- trigonal Ba3Pt2Ag2Zn4 intermetallic [P-3m1]: r2SCAN meta-GGA field gradient Vzz (Ag) 5.27 ×10²¹ V/m², field gradient's asymmetry (Ag) 0.00
- tetragonal YPtZnAl2 intermetallic [I4mm]: r2SCAN meta-GGA field gradient Vzz (Y) 5.81 ×10²¹ V/m², field gradient's asymmetry (Y) 0.00, field gradient Vzz (Zn) -2.10 ×10²¹ V/m², field gradient's asymmetry (Zn) 0.00, quadrupole coupling size (Zn) 6.20 MHz, highest NQR line (Zn) 1.86 MHz
- tetragonal yttrium germanide Y2Ge3 [P4/mbm]: r2SCAN meta-GGA field gradient Vzz (Y) 6.58 ×10²¹ V/m², field gradient's asymmetry (Y) 0.50
- Ni2FeTe3 [P21/m]: r²SCAN+rVV10 field gradient Vzz (Fe) -2.98 ×10²¹ V/m², field gradient's asymmetry (Fe) 0.30
- orthorhombic cesium lithium antimonide CsLi2Sb [Pmmn]: r²SCAN+rVV10 field gradient Vzz (Cs) -6.36 ×10²¹ V/m², field gradient's asymmetry (Cs) 0.29, quadrupole coupling size (Cs) 0.527 MHz, highest NQR line (Cs) 0.112 MHz, field gradient Vzz (Li) 0.27 ×10²¹ V/m², field gradient's asymmetry (Li) 0.01
- rhombohedral GeBi2Po4 [R-3m]: r²SCAN+rVV10 field gradient Vzz (Ge) 0.35 ×10²¹ V/m², field gradient's asymmetry (Ge) 0.00, quadrupole coupling size (Ge) 1.64 MHz, highest NQR line (Ge) 0.274 MHz, field gradient Vzz (Bi) 3.64 ×10²¹ V/m², field gradient's asymmetry (Bi) 0.00
- monoclinic C10H13BrO2 [P2_1]: r²SCAN+rVV10 field gradient Vzz (Br) 71.2 ×10²¹ V/m², field gradient's asymmetry (Br) 0.02, quadrupole coupling size (Br) 532 MHz, highest NQR line (Br) 266 MHz
- rhombohedral CaLa3Al8 intermetallic [R3m]: r2SCAN meta-GGA field gradient Vzz (Ca) 0.13 ×10²¹ V/m², field gradient's asymmetry (Ca) 0.00, quadrupole coupling size (Ca) 0.131 MHz, highest NQR line (Ca) 0.028 MHz
- LaMgCuGe2 [I-4m2]: r2SCAN meta-GGA field gradient Vzz (La) 5.49 ×10²¹ V/m², field gradient's asymmetry (La) 0.00, quadrupole coupling size (La) 27.3 MHz, highest NQR line (La) 5.86 MHz, field gradient Vzz (Mg) -0.74 ×10²¹ V/m², field gradient's asymmetry (Mg) 0.00
- cubic BaCa3Pd intermetallic [Pm-3m]: r2SCAN meta-GGA field gradient Vzz (Ba) 0.00 ×10²¹ V/m², field gradient Vzz (Pd) 0.00 ×10²¹ V/m²
- orthorhombic lanthanum iron silicide LaFeSi2 [Cmcm]: r2SCAN meta-GGA field gradient Vzz (La) -3.44 ×10²¹ V/m², field gradient's asymmetry (La) 0.82, quadrupole coupling size (La) 17.1 MHz, highest NQR line (La) 3.41 MHz, field gradient Vzz (Fe) -1.36 ×10²¹ V/m², field gradient's asymmetry (Fe) 0.45
- orthorhombic iron nickel boride FeNiB2 [Amm2]: r2SCAN meta-GGA field gradient Vzz (Fe) -5.14 ×10²¹ V/m², field gradient's asymmetry (Fe) 0.06, field gradient Vzz (Ni) 2.21 ×10²¹ V/m², field gradient's asymmetry (Ni) 0.03, quadrupole coupling size (Ni) 8.66 MHz, highest NQR line (Ni) 4.33 MHz